Computed values

With DFT (r2SCAN), we obtain for MgPt₂Si₂ (P4/nmm) a net moment m per formula unit of 0.00 Bohr magnetons.
With DFT (r2SCAN), we obtain for LuScAl₂O₆ (Pmc2₁) a net moment m per formula unit of 0.00 Bohr magnetons.
Calculations on FeNi2Te4 (C2/m) with DFT (r2SCAN) yield a net moment m per formula unit of 1.52 Bohr magnetons.
With r2SCAN+rVV10, we obtain for Fe3Ir3Co8 (Cmmm) (remark: another spin order may be lower) a net moment m per formula unit of 25.86 Bohr magnetons.